First-principles data

When Rb$_{2}$Ga$_{2}$Sb$_{2}$Se [C2/m, #12] is calculated with r2SCAN+rVV10, the electron mass parallel to the b-axis is 0.12 m0, the effective electron mass at 8° to the ab-plane normal is 0.48 m0 and the m$_{e}$* (8° from [100]) is 0.79 m0. We ran r²SCAN on As$_{6}$O$_{13}$ [P2$_{1}$/m, #11] and found that its electron effective mass at 4° from [101] is 0.37 m0, its electron mass parallel to the b-axis is 0.39 m0 and its electron effective mass at 15° from [10$\bar{1}$] is 0.42 m0. We ran r2SCAN+rVV10 on C$_{8}$H$_{10}$K$_{2}$O$_{10}$ [P2$_{1}$/c, #14] and found that its electron effective mass at 9° from [10$\bar{1}$] is 5.8 m0 and its electron effective mass at 6° from [101] is 8.5 m0. When stannite CuZn$_{2}$GaSe$_{4}$ [I$\bar{4}$2m, #121] is calculated with r²SCAN, the in-plane (ab) electron effective mass is 0.12 m0 and the electron effective mass along the c axis is 0.12 m0. We ran r2SCAN+rVV10 on Cs$_{2}$PdPo$_{2}$ [Immm, #71] and found that its m$_{e}$* along a is 0.40 m0, its electron mass parallel to the b-axis is 0.40 m0 and its electron effective mass along the c axis is 3.5 m0. When WMo$_{2}$Br$_{12}$ [P$\bar{3}$1m, #162] is calculated with r2SCAN+U+rVV10, the in-plane (ab) electron effective mass is 0.98 m0. We ran r²SCAN on AgIrF$_{7}$ [Pnma, #62] and found that its m$_{e}$* along a is 0.57 m0, its electron effective mass along the c axis is 0.68 m0 and its electron mass parallel to the b-axis is 3.0 m0. When (NH$_{4}$)$_{2}$(N$_{2}$H$_{6}$)(SO$_{4}$)$_{2}$ [P$\bar{1}$, #2] is calculated with r2SCAN+rVV10, the electron effective mass at 21° from [101] is 0.52 m0, the electron effective mass at 9° from [11$\bar{1}$] is 0.54 m0 and the conduction-band effective mass 28° off the ac-plane normal is 0.72 m0. We ran r2SCAN+rVV10 on C$_{12}$H$_{12}$N$_{2}$O$_{2}$ [C2/c, #15] and found that its electron effective mass perpendicular to the ab plane is 5.9 m0, its m$_{e}$* along a is 20 m0 and its electron mass parallel to the b-axis is 31 m0. We ran r2SCAN+rVV10 on K3IBr2 [P-3m1] and found that its in-plane (ab) electron effective mass is 0.39 m0 and its electron effective mass along the c axis is 0.37 m0. We ran r2SCAN+U on Fe$_{2}$OF$_{2}$ [C2/c, #15] and found that its electron effective mass at 16° from [10$\bar{1}$] is 0.49 m0, its electron mass parallel to the b-axis is 0.53 m0 and its electron effective mass at 7° from [101] is 0.56 m0. We ran r2SCAN+rVV10 on BaSr$_{5}$Te$_{6}$ [C2/m, #12] and found that its electron effective mass along [10$\bar{1}$] is 0.36 m0, its electron effective mass along [101] is 0.37 m0 and its electron mass parallel to the b-axis is 0.37 m0.